Calculated properties

Crystal, Symmetry, Functional, Result
Mg4S2SeTe, "Cm, #8", r2SCAN, unit cell volume 417.2 Å³; number of formula units Z 2
MoRu3Si4, "R3, #146", r2SCAN, "conventional cell volume (hexagonal axes, 24 atoms) 319.1 Å³"
CoGa2O4, Imma, r2SCAN+D4, cell volume V (Z = 4) 284.8 Å³; volume per atom 10.17 Å³
Ga4InLiSe8, "P-42m, #111", BLYP, volume of the unit cell 395.7 Å³; number of formula units Z 1
YScTa2O8, P2, PBEsol, volume of the unit cell (12 atoms) 144.9 Å³
K3PbSe3, "C2/m, #12", WC, unit cell volume 951.8 Å³; number of formula units Z 4
Ca3F8Mg, "Pm-3m, #221", vdW-DF-cx, unit-cell volume (Z = 1) 153.5 Å³
Ba2GeO6Sn, "P6_3/mmc, #194", r2SCAN, unit cell volume 537.6 Å³; number of atoms in the cell 40; volume per atom 13.44 Å³